DFT results

r²SCAN+rVV10 predicts that CsCuS4U (P2_1/m) has a closest Cu–S contact distance of 2.24 angstrom, a closest U–S contact distance of 2.54 angstrom and a closest Cs–S contact distance of 3.30 angstrom.

r²SCAN+SOC predicts that CoMnTiV (F-43m) has an orbital moment of Ti for a-axis magnetisation of -0.005 Bohr magnetons, an orbital moment of Mn for a-axis magnetisation of 0.005 Bohr magnetons and an orbital moment of Co for a-axis magnetisation of 0.036 Bohr magnetons.

PET-MAD-S 1.6 (machine-learned potential) predicts that AlP2Zn3 (C2/m) has a formation energy per atom of 0.1 eV atom⁻¹.

DFT-r2SCAN predicts that Cu5Ta (P-62m) has a formation energy per atom of 0.1 eV atom⁻¹.

PET-OMat-S (machine-learned potential) predicts that CN2Ta2Ti (P3m1) has a lowest optical phonon frequency at Γ (imaginary shown as negative) of 96.20 cm⁻¹.

r²SCAN+rVV10 gives La2SnO4 (P212121) a magnetic moment of 0.0 μ_B/atom.

DFT-r2SCAN predicts that the (10-2) face of BiO9Ta3 (P2_1/m) (2 O termination above 2 O and O, from the bulk band edges) has an E_vac − E_CBM of 4.0 eV.

DFT-r2SCAN gives Mg14GaSi (P-6m2) a 4s-projected local density of states at the Fermi level per eV per gallium atom of 0.073, a 4p-projected local density of states at the Fermi level per eV per gallium atom of 0.56 and a 3p-projected local density of states at the Fermi level per eV per silicon atom of 0.66.

DFT-PBEsol gives BaNiZn (P-6m2) a bulk resistivity at room temperature of 25 micro-ohm cm.

r²SCAN+rVV10 predicts that Cs2BH4 (P21/m) has an intraband plasma frequency of 1.88 eV, a Fermi velocity v_F (rms) of 4.82 ×10⁵ m/s, a product of resistivity and mean free path of 67.1 ×10⁻¹⁶ Ω m², a minimum unscreened plasma frequency of 0.23 eV, a max. plasma freq. of 2.30 eV and a ρ_0λ along the best axis of 44.1 ×10⁻¹⁶ Ω m².

r²SCAN+rVV10 predicts that AgPuRbS3 (P2_1/m) has a theoretical lowest direct bandgap of 0.42 eV and a theoretical fundamental gap including spin–orbit effects of 0.28 eV.

DFT-r2SCAN predicts that AgSc4 (I4/mmm) has an average net Bader charge per Ag atom of -1.74 e.